First-principles data

TaBe2 [Fd-3m] by DFT-r2SCAN -> ΔH_f -0.22 eV atom⁻¹
CrTiNbO6 [P42nm] by r2SCAN+U+rVV10 -> net magnetization 0.00 Bohr magnetons per atom
Sn2Te3 [P-1] by r2SCAN+rVV10 -> elastic stiffness constant C45 0.3 GPa, elastic stiffness constant C46 0.9 GPa, elastic stiffness constant C56 -3.5 GPa
erbium antimonide on a silicon(110) substrate by r2SCAN with HSE06 band edges (remark: this method failed its lab check; 4f levels left out) -> electron Schottky barrier 0.62 eV, hole Schottky barrier 0.50 eV
BaSc4O6 [Cmcm, no. 63] by DFT-r2SCAN -> minimum principal-axis plasma energy ħω_p,min 1.56 eV, principal plasma energy ratio ħω_p,mid/ħω_p,max 0.72, solar absorptivity of a planar surface 59 %, visible light transmission (VLT) at 10 nm film thickness 85 %, quasi-static Q_LSPR (−ε_1/ε_2) at 633 nm 0.12, reflectance (633 nm) 26 %
K2BaCdP2 [Pmc2_1, no. 26] by DFT-HSE06 -> theoretical band gap 1.08 eV
Mg3ZnTe4 [P-43m, no. 215] by evGW0 -> theoretical band gap 3.59 eV
InGaPSb [R3m] by SevenNet-l3i5+D3(BJ) (machine-learned potential) -> cell volume per atom 27.0 Å^3/atom